Calculated properties

Q: What does r2SCAN+rVV10 give for K3GdAs2S8 (C2/c)?
A: The vibrational entropy at 50 K is 76 J/(mol K), the vibrational entropy at 100 K is 188 J/(mol K), the vibrational entropy at 200 K is 364 J/(mol K), the vibrational entropy at 298 K is 486 J/(mol K), the vibrational entropy at 600 K is 718 J/(mol K) and the vibrational entropy at 1000 K is 895 J/(mol K).